First-principles data

SnVTe4 [P3m1] | LDA (remark: another spin order may be lower) | total spin moment 1.44 μB per formula unit
Cu9Al [Amm2] | r2SCAN | magnetic moment per formula unit 0.00 μB
Be32AsSe31 [P-43m] | r2SCAN | net magnetic moment 0.00 μB per formula unit
Mg2CoH5 [I4/mmm] | r2SCAN | total magnetic moment per formula unit 0.00 μB
V4FeGe3 [I4/mcm] | r²SCAN+rVV10 | net magnetic moment 2.88 μB/formula unit
Hg3Tl2S4 [C2/c] | r²SCAN+rVV10 | net magnetic moment 0.00 μB/formula unit
AlMgGeN3 [Pna2_1] | r2SCAN | total magnetic moment per formula unit 0.00 μB
Zr2Mg2Li3B2 [P-6m2] | PBE | total spin moment 0.00 μB per formula unit